Computed values

We ran r2SCAN on tetragonal Be1 Cd3 Te4 [I$\bar{4}$2m] and found that its NLO coefficient d$_{powder}$ is 38.5 pm/V, its d$_{max}$ for E(2ω) ∥ E(ω) is 52.6 pm/V and its nonlinear optical Miller delta δ$_{M}$ is 0.144 pm/V. We ran r2SCAN on Ga3AlP4 [I-42m] and found that its NLO coefficient d$_{powder}$ is 28.9 pm/V, its d$_{max}$ for E(2ω) ∥ E(ω) is 39.5 pm/V and its nonlinear optical Miller delta δ$_{M}$ is 0.061 pm/V. When luzonite-type InGa$_{3}$N$_{4}$ is calculated with r2SCAN, the NLO coefficient d$_{powder}$ is 1.28 pm/V, the d$_{max}$ for E(2ω) ∥ E(ω) is 1.74 pm/V, the optical index n is 2.48 and the nonlinear optical Miller delta δ$_{M}$ is 0.009 pm/V. We ran r2SCAN on rhombohedral Cl1 Cs1 O3 [R3m] and found that its NLO coefficient d$_{powder}$ is 0.57 pm/V, its d$_{max}$ for E(2ω) ∥ E(ω) is 0.81 pm/V and its nonlinear optical Miller delta δ$_{M}$ is 0.193 pm/V. When rhombohedral F8 I2 Pb5 [R3m] is calculated with r2SCAN, the NLO coefficient d$_{powder}$ is 4.32 pm/V, the d$_{max}$ for E(2ω) ∥ E(ω) is 4.80 pm/V and the nonlinear optical Miller delta δ$_{M}$ is 0.108 pm/V. When AgZn2AlSe4 [I-42m] is calculated with r2SCAN, the NLO coefficient d$_{powder}$ is 16.0 pm/V, the d$_{max}$ for E(2ω) ∥ E(ω) is 21.8 pm/V and the nonlinear optical Miller delta δ$_{M}$ is 0.105 pm/V. When tetragonal As2 Cd1 [I4$_{1}$22] is calculated with r2SCAN+rVV10, the NLO coefficient d$_{powder}$ is 0.00 pm/V and the d$_{max}$ for E(2ω) ∥ E(ω) is 0.00 pm/V. We ran r2SCAN on monoclinic Ba1 S4 Sn3 [Pm] and found that its NLO coefficient d$_{powder}$ is 33.0 pm/V, its d$_{max}$ for E(2ω) ∥ E(ω) is 52.4 pm/V and its nonlinear optical Miller delta δ$_{M}$ is 0.049 pm/V. We ran r2SCAN on KAs [P212121] and found that its NLO coefficient d$_{powder}$ is 11.7 pm/V, its d$_{max}$ for E(2ω) ∥ E(ω) is 16.0 pm/V and its nonlinear optical Miller delta δ$_{M}$ is 0.069 pm/V. We ran r2SCAN on orthorhombic Nd3 O7 Ta1 [C222$_{1}$] and found that its NLO coefficient d$_{powder}$ is 0.14 pm/V, its d$_{max}$ for E(2ω) ∥ E(ω) is 0.19 pm/V and its nonlinear optical Miller delta δ$_{M}$ is 0.004 pm/V. We ran r2SCAN on alpha-ZnCl$_{2}$ and found that its NLO coefficient d$_{powder}$ is 1.47 pm/V, its d$_{max}$ for E(2ω) ∥ E(ω) is 2.01 pm/V and its nonlinear optical Miller delta δ$_{M}$ is 0.184 pm/V. When orthorhombic Mg1 Na1 O7 P2 Rb1 [Cmc2$_{1}$] is calculated with r2SCAN, the NLO coefficient d$_{powder}$ is 0.39 pm/V, the d$_{max}$ for E(2ω) ∥ E(ω) is 0.57 pm/V and the nonlinear optical Miller delta δ$_{M}$ is 0.234 pm/V. We ran r2SCAN on tetragonal Al1 In1 Te4 Zn1 [I$\bar{4}$] and found that its NLO coefficient d$_{powder}$ is 55.7 pm/V, its d$_{max}$ for E(2ω) ∥ E(ω) is 76.1 pm/V and its nonlinear optical Miller delta δ$_{M}$ is 0.161 pm/V.